DFT results

DFT-PBE gives AlB2-type YB2 in P6/mmm a cell volume of 36.15 Å³ and a number of formula units Z of 1.

PET-OMat-S+D3(BJ) (machine-learned potential) gives C3H9ISn in No. 11 a cell volume of 375.1 Å³ and a number of formula units Z of 2.

PET-OMat-S (machine-learned potential) predicts that rubidium iodate in No. 160 has a cell volume (hexagonal axes, 15 atoms) of 296.8 Å³.

r2SCAN+rVV10 gives HfS2 in P63mc a cell volume (6 atoms) of 135.9 Å³.

DFT-r2SCAN gives ZnCd3S3Te in No. 8 a cell volume of 417.5 Å³ and a number of formula units Z of 2.

DFT-r2SCAN predicts that Pd3IrZr4 in No. 6 has a cell volume of 151.0 Å³ and a number of atoms in the cell of 8.

revPBE gives Sn4As3 in No. 166 a cell volume (hexagonal axes, Z = 3) of 562.8 Å³.

GFN1-xTB (tight binding) gives Ga3AlIn6P10 in No. 5 a cell volume of 979.7 Å³ and a number of formula units Z of 2.

DFT-PBEsol gives FeMnNb in No. 74 a cell volume of 150.0 Å³ and a number of atoms in the cell of 12.

DFT-r2SCAN gives SnRhDy in No. 189 a cell volume of 187.4 Å³ and a number of formula units Z of 3.

vdW-DF3-opt2 predicts that BiInO3 in R-3 has a cell volume (hexagonal axes, Z = 6) of 437.1 Å³ and a volume per atom of 14.57 Å³.

DFT-PBEsol predicts that Sr3SeTe2 in P-3m1 has a cell volume (Z = 1) of 203.0 Å³.

DFT-HSE06 gives NbSnHf2O8 in No. 35 a cell volume (24 atoms) of 295.0 Å³ and a volume per atom of 12.29 Å³.

DFT-PBE predicts that Pb2NaSe6I in No. 225 has a cell volume of 1191 Å³ and a number of atoms in the cell of 40.

DFT-PBEsol gives ZrFe4Hf in No. 216 a cell volume (24 atoms) of 327.5 Å³ and a volume per atom of 13.65 Å³.

r2SCAN+rVV10 gives Au8MgSb in No. 83 a cell volume of 178.5 Å³, a number of formula units Z of 1 and a volume per atom of 17.85 Å³.

DFT-r2SCAN gives NbLa2Ba2As5 in No. 11 a cell volume of 607.4 Å³ and a number of formula units Z of 2.

DFT-r2SCAN predicts that Ti8C2N3 in No. 12 has a cell volume of 308.1 Å³, a number of formula units Z of 2 and a volume per atom of 11.85 Å³.

DFT (LDA) gives vanadium(IV) telluride in No. 164 (remark: doubtful) a cell volume (3 atoms) of 68.70 Å³.

DFT-PBEsol gives InNb3 in No. 225 a cell volume of 292.0 Å³, a number of formula units Z of 4 and a volume per atom of 18.25 Å³.

DFT-PBEsol gives AlAuNi2Sb2 in No. 160 a cell volume (hexagonal axes) of 315.4 Å³ and a number of formula units Z of 3.

revTPSS predicts that HgCdTe2 in No. 115 has a cell volume of 141.6 Å³ and a number of formula units Z of 1.

SevenNet-0 (machine-learned potential) gives Cu2RuO2F4 in No. 12 a cell volume of 254.6 Å³, a number of formula units Z of 2 and a volume per atom of 14.14 Å³.

DFT-r2SCAN gives GaAlNi8Zr4Sb2 in No. 12 a cell volume of 484.8 Å³ and a number of formula units Z of 2.